Simulation summary

Formula, Symmetry, Case, Theory, Remark, Result
diantimony tritelluride, "C2/m, no. 12", "N at the Te position (NTe), on the 4i (0.36, 0, 0.5) site", r²SCAN+rVV10 with HSE06 band edges, further charges may be stable, transition level above valence band (+1/-1) 0.01 eV; transition level below conduction band (+1/-1) 0.51 eV
α-SnO, P4/nmm, interstitial H next to interstitial H, HSE06, -, transition level above valence band (+2/0) 0.08 eV; transition level below conduction band (+2/0) 0.54 eV
Y₂Au₄ZnSi₃, "P4̄m2, no. 115", -, r2SCAN, -, absorption of a small sphere in water (400 to 700 nm) 15 μm²/μm³; absorption of a small sphere in water (700 to 1350 nm) 8.2 μm²/μm³
La₂Rh₅Cu₂In, "P4/mbm, no. 127", -, r2SCAN, -, unscreened plasma energy of free electrons 2.79 eV; least unscreened plasma energy over polarisations 2.38 eV; lowest plasmon 10.51 eV; plasmonic quality −ε1/ε2 at 633 nm 0.16; sunlight absorbed by an opaque piece 42 %; daylight through a 10 nm film 26 %
Mg₅Zn₂₁Ga₂Se₂₈, "Cm, no. 8", -, r²SCANh, -, calculated band gap 1.7 eV
Ag₂CdGeTe₂Se₂, "C2, no. 5", -, HSE06+SOC, -, undoped Seebeck coefficient (600 K) -391 μV/K; undoped Seebeck coefficient (900 K) -262 μV/K
SrBe₃O₄, "P6̄2c, no. 190", O self-interstitial (Oᵢ), DD-RSH-CAM, -, transition level above valence band (+1/0) 1.66 eV; transition level below conduction band (+1/0) 6.05 eV; transition level above valence band (0/-1) 3.42 eV; transition level below conduction band (0/-1) 4.30 eV; transition level above valence band (-1/-2) 3.67 eV; transition level below conduction band (-1/-2) 4.04 eV
MnRhTiTe4, P1, -, r2SCAN, -, net magnetic moment 0.1 μB/atom